Crystal	Symmetry	Functional	Result
Heusler ZrCu2Al	Fm-3m	PW91	volume of the conventional unit cell 244.7 Å³; number of formula units Z 4
4H-barium ruthenium trioxide	-	DFT-r2SCAN	unit cell volume (20 atoms) 273.0 Å³
tetragonal ZnHfN₂	I4₁/amd	DFT-r2SCAN	volume of the conventional unit cell 181.4 Å³; number of atoms in the cell 16
orthorhombic TaCr₂B₄	Immm	MACE-MPA-0 (machine-learned potential)	unit-cell volume (14 atoms) 122.7 Å³; volume per atom 8.766 Å³
cubic caesium tin chloride	Pm3̄m	r2SCAN0	conventional cell volume (5 atoms) 172.4 Å³
rhombohedral NbTeSe	R3m	vdW-DF3-opt2	volume of the conventional unit cell (hexagonal axes, Z = 3) 215.8 Å³
Fr3KBrCl3	Amm2	DFT-r2SCAN	conventional cell volume 694.5 Å³; number of formula units Z 2
orthorhombic NiAgIn₂	Imm2	DFT-r2SCAN	unit cell volume (Z = 2) 150.7 Å³
orthorhombic InGa₆Sb₇	Imm2	DFT-PBEsol	unit-cell volume 822.4 Å³; number of atoms in the cell 28
orthorhombic Na₂CoS₂	Ibam	r2SCAN+rVV10	volume of the unit cell (20 atoms) 397.4 Å³
Hg3CdSeSTe2	Pm	DFT-PBEsol	conventional cell volume 491.3 Å³; number of formula units Z 2
tetragonal Sn₆Si₃C	I4̄m2	SG4	volume of the conventional unit cell 510.3 Å³; number of atoms in the cell 20
Ta2PbB2	Pmmn	DFT-r2SCAN	cell volume V 155.1 Å³; number of atoms in the cell 10; volume per atom 15.51 Å³
MoN2F4	P-1	rVV10	volume of the unit cell 112.6 Å³; number of atoms in the cell 7
BaTeSe3	P21/c	r2SCAN+rVV10	volume of the unit cell (Z = 4) 602.2 Å³; volume per atom 30.11 Å³
hexagonal Sc₂InGaS₆	P6̄m2	DFT-r2SCAN	conventional cell volume 220.4 Å³; number of formula units Z 1